Simulation summary

Zr2MoPd [Fm-3m] was studied in PBEsol, where its lowest optical phonon frequency at Γ (imaginary shown as negative) equals 158.8 cm-1, its EPC constant λ equals 0.134 and its electron MFP at 300 K equals 15.21 nm.

CuAl3P2S2 [P-4m2, no. 115] was studied in PET-OMat-S (machine-learned potential), where its lowest optical phonon frequency at Γ (imaginary shown as negative) equals 78.33 cm-1, its Tr(κ_L)/3 at 300 K equals 9.090 W m-1 K-1, its lattice thermal conductivity perpendicular to the c axis at 300 K equals 11.07 W m-1 K-1, its phonon thermal conductivity along the c-axis at 300 K equals 5.122 W m-1 K-1 and its isotropic average of the lattice thermal conductivity tensor at 300 K in the absence of isotopic disorder equals 9.124 W m-1 K-1.

Mn2PdFe9 [P4/mmm, no. 123] was studied in SevenNet-l3i5 (machine-learned potential), where its lowest optical phonon frequency at Γ (imaginary shown as negative) equals 76.12 cm-1.

Within LDA, Li2MgZnBi2 [P-4m2] is found to have a lowest optical phonon frequency at Γ (imaginary shown as negative) of 39.69 cm-1.

ordered ZnS0.8Se0.2 [R3m, no. 160] was studied in HSE03, where its lowest optical phonon frequency at Γ (imaginary shown as negative) equals 44.41 cm-1.

Zr2Ir [I4/mcm] was studied in GAM, where its lowest optical phonon frequency at Γ (imaginary shown as negative) equals 75.86 cm-1.

Within HSE06, Ta2Au [Fmmm] (on the lattice of Ta2Pd) is found to have a lowest optical phonon frequency at Γ (imaginary shown as negative) of 82.04 cm-1.

ordered Ba0.25Sr0.75O [Pm-3m, no. 221] (-1% biaxial strain in the (001) plane) was studied in SevenNet-0 (machine-learned potential), where its lowest optical phonon frequency at Γ (imaginary shown as negative) equals 75.31 cm-1.

Within r2SCAN, CaRhO6I [P312, no. 149] (on the lattice of BaRhO6I) (remark: doubtful: two programs disagree under PBEsol) is found to have a lowest optical phonon frequency at Γ (imaginary shown as negative) of -45.69 cm-1.

K2InLiTeSe [I212121, no. 24] was studied in HSE06, where its lowest optical phonon frequency at Γ (imaginary shown as negative) equals -110.4 cm-1.

BeGa2SiN4 [I-42m, no. 121] was studied in r2SCAN, where its lowest optical phonon frequency at Γ (imaginary shown as negative) equals 229.5 cm-1, its Tr(κ_L)/3 at 300 K equals 80.42 W m-1 K-1, its lattice thermal conductivity perpendicular to the c axis at 300 K equals 80.45 W m-1 K-1 and its isotropic average of the lattice thermal conductivity tensor at 300 K in the absence of isotopic disorder equals 87.08 W m-1 K-1.

SrCaAgAs [F-43m, no. 216] was studied in PBEsol, where its lowest optical phonon frequency at Γ (imaginary shown as negative) equals 75.26 cm-1.

Within r2SCAN, ordered Hf1.5Zr0.5Sn [P-4m2, no. 115] (-1.5% biaxial strain in the (001) plane) is found to have a lowest optical phonon frequency at Γ (imaginary shown as negative) of 64.88 cm-1.

GeInSbSe [P3m1, no. 156] was studied in rev-vdW-DF2, where its lowest optical phonon frequency at Γ (imaginary shown as negative) equals 36.53 cm-1.

Within SevenNet-l3i5 (machine-learned potential), IrPdNi2Si2 [P4mm, no. 99] is found to have a lowest optical phonon frequency at Γ (imaginary shown as negative) of 83.50 cm-1.

FeSi-type RuSi [P213, no. 198] (-1.5% uniaxial strain along [001]) was studied in CHGNet 0.3.0 (machine-learned potential), where its lowest optical phonon frequency at Γ (imaginary shown as negative) equals 70.31 cm-1.